RhPd3Na4O8 (C2/m, monoclinic); DFT (r2SCAN); total spin moment: 1.00 μB per formula unit
OsTc3ThLa (C2/m, monoclinic); DFT-PBE; net magnetic moment: 0.00 μB/formula unit
Sr2BrCl3 (Pn-3m, cubic); DFT (r2SCAN); net magnetic moment: 0.00 μB/formula unit
Al2K3As3 (P21/m, monoclinic); DFT (r2SCAN); net moment: 0.00 μB/formula unit